First-principles data

HfMnPt$_{2}$ (No. 139) by SevenNet-l3i5 (machine-learned potential) → lowest optical phonon at the zone centre (negative if imaginary) 79.06 cm⁻¹
Sc$_{6}$SiGeC$_{2}$ (No. 225), ε$_{biax}$ = +0.8% in the (001) plane by GGA-PBEsol → lowest optical phonon at the zone centre (negative if imaginary) 84.27 cm⁻¹
Ag2NiCu (P4/mmm) by PET-OMat-S (machine-learned potential) → lowest optical phonon at the zone centre (negative if imaginary) 98.12 cm⁻¹
Mn$_{3}$FeNi$_{2}$ (No. 123) by r²SCAN → lowest optical phonon at the zone centre (negative if imaginary) 143.0 cm⁻¹
InGa$_{2}$AlAs$_{4}$ (No. 25), ε$_{biax}$ = -0.8% in the (001) plane by r²SCAN → lowest optical phonon at the zone centre (negative if imaginary) 56.16 cm⁻¹
Ga$_{4}$PAs$_{2}$Sb (No. 115) by LDA → lowest optical phonon at the zone centre (negative if imaginary) 52.53 cm⁻¹
Hg2Zn3SSe4 (R3m), +3.6% biaxial strain in the (11-20) plane, other dimensions held by Stillinger-Weber (force field) → lowest optical phonon at the zone centre (negative if imaginary) 34.68 cm⁻¹
Li$_{3}$TaSe$_{2}$Te$_{2}$ (No. 35), -0.75% uniaxial strain parallel to [010] by r²SCAN → lowest optical phonon at the zone centre (negative if imaginary) 41.01 cm⁻¹, mean electronic relative permittivity 3.650, long-wavelength refractive index (mean over directions) 1.910
Ag3Si (Pmm2) by GGA-PBEsol → lowest optical phonon at the zone centre (negative if imaginary) 52.22 cm⁻¹
V2S3 (R-3c) by GGA-PBEsol → lowest optical phonon at the zone centre (negative if imaginary) 139.7 cm⁻¹
Cd$_{3}$Hg$_{3}$Se$_{5}$Te (No. 156), ε$_{biax}$ = -1% in the (10$\bar{1}$0) plane by r²SCAN → lowest optical phonon at the zone centre (negative if imaginary) 14.64 cm⁻¹
chalcopyrite AgGaTe$_{2}$, ε$_{biax}$ = +3% in the (110) plane by HSE → lowest optical phonon at the zone centre (negative if imaginary) 34.34 cm⁻¹
VSn$_{2}$S$_{3}$Se$_{3}$ (No. 146), ε$_{biax}$ = +1.2% in the (0001) plane by r2SCAN+D3(BJ) → lowest optical phonon at the zone centre (negative if imaginary) 58.74 cm⁻¹
Ti$_{6}$AgGe (No. 187) by PET-OMat-S (machine-learned potential) → lowest optical phonon at the zone centre (negative if imaginary) 120.8 cm⁻¹
HfPd$_{5}$ (No. 65), constrained to the TiPd$_{5}$ lattice by r²SCAN → lowest optical phonon at the zone centre (negative if imaginary) 120.4 cm⁻¹
WPd$_{3}$ (No. 139), +1% uniaxial strain parallel to [110] by EAM (force field) → lowest optical phonon at the zone centre (negative if imaginary) 115.5 cm⁻¹
K$_{2}$LuInO$_{4}$ (No. 10) by r²SCAN → lowest optical phonon at the zone centre (negative if imaginary) 104.6 cm⁻¹, mean electronic relative permittivity 3.530, long-wavelength refractive index (mean over directions) 1.879
CaBi$_{2}$O$_{6}$ (No. 162) by r²SCAN → lowest optical phonon at the zone centre (negative if imaginary) 74.29 cm⁻¹, mean lattice thermal conductivity at 300 K 6.623 W/(m K), lattice thermal conductivity across the c axis at 300 K 8.086 W/(m K), lattice thermal conductivity along the c axis at 300 K 3.697 W/(m K), mean lattice thermal conductivity at 300 K with a single isotope of each element 6.648 W/(m K)
trigonal BaSi$_{2}$ (No. 164) by PET-OMat-S (machine-learned potential) → lowest optical phonon at the zone centre (negative if imaginary) 134.4 cm⁻¹
Zr2C (P-3m1) by GGA-PBEsol → lowest optical phonon at the zone centre (negative if imaginary) 175.8 cm⁻¹
SrPdPt$_{2}$O$_{6}$ (No. 65), ε$_{biax}$ = +4.5% in the (100) plane by SevenNet-0 (machine-learned potential) → lowest optical phonon at the zone centre (negative if imaginary) 78.14 cm⁻¹
CuPtF$_{6}$ (No. 148), -2% uniaxial strain parallel to [0001] by GGA-PBEsol → lowest optical phonon at the zone centre (negative if imaginary) 123.6 cm⁻¹
TaNbMoAl (No. 99) by GGA-PBEsol → lowest optical phonon at the zone centre (negative if imaginary) 127.7 cm⁻¹, resistivity from phonons at 300 K (in the basal plane) 25.11 μΩ cm, resistivity from phonons at 300 K (along c) 44.71 μΩ cm, electron-phonon coupling constant λ 0.422, electrons' mean free path at 300 K 4.794 nm
InPt$_{2}$Te$_{3}$ (No. 164) by GGA-PBEsol → lowest optical phonon at the zone centre (negative if imaginary) 59.34 cm⁻¹, resistivity from phonons at 300 K (in the basal plane) 16.03 μΩ cm, resistivity from phonons at 300 K (along c) 21.92 μΩ cm, electron-phonon coupling constant λ 0.505, electrons' mean free path at 300 K 7.916 nm
BaNiSnSb (No. 63) by r²SCAN → lowest optical phonon at the zone centre (negative if imaginary) 44.60 cm⁻¹
H$_{2}$InCl$_{5}$ (No. 1) by HSE06+D3(BJ) → lowest optical phonon at the zone centre (negative if imaginary) 46.03 cm⁻¹
B19 TiAu, ε$_{biax}$ = +1.5% in the (001) plane by PET-OMat-S (machine-learned potential) → lowest optical phonon at the zone centre (negative if imaginary) 64.36 cm⁻¹
Hg$_{3}$Se$_{2}$Te (No. 156) by GGA-PBEsol → lowest optical phonon at the zone centre (negative if imaginary) 14.72 cm⁻¹
TaAu5 (C2/m), at 9 GPa by r²SCAN → lowest optical phonon at the zone centre (negative if imaginary) 46.13 cm⁻¹
Ti$_{3}$Pt$_{3}$SnSi$_{2}$ (No. 44) by GGA-PBEsol → lowest optical phonon at the zone centre (negative if imaginary) 99.18 cm⁻¹
In$_{2}$Al$_{2}$AsSb$_{3}$ (No. 115) by LDA → lowest optical phonon at the zone centre (negative if imaginary) 44.53 cm⁻¹
Au2GeSe2Te (Imm2) by r²SCAN → lowest optical phonon at the zone centre (negative if imaginary) -28.43 cm⁻¹